Computed values

Crystal	Symmetry	Theory	Spectral weight of the quasiparticle peak at the VBM	Quasiparticle residue at the bottom of the conduction band
Cu2NiO2	C2/c, #15	GW (G0W0@r2SCAN)	0.66	0.63
Cu2HgSiSe2S2	C2, #5	GW (G0W0@r2SCAN)	0.70	0.77
CuGa2AsSe2	I-4m2	GW (G0W0@HSE06)	0.76	0.80
Cu2ZnGeSe2S2	Pmn21, #31	GW (G0W0@r2SCAN)	0.70	0.76
La2MgO4	Cmce, #64	GW (G0W0@r2SCAN)	0.77	0.82
Cu2MgO4	Pbcm, #57	GW (G0W0@r2SCAN)	0.65	0.66
Cu3AsSe2S2	C2	GW (G0W0@HSE06)	0.70	0.72
CuMnVO4	Cmcm	GW (G0W0@r2SCAN)	0.62	0.66
Zn3InGaO6	R3m, #160	GW (G0W0@r2SCAN)	0.76	0.83
SrLaCuSe2S	Cmcm	GW (G0W0@r2SCAN)	0.73	0.79
Ca3CoIrO6	C2/c, #15	GW (G0W0@r2SCAN+U)	0.72	0.72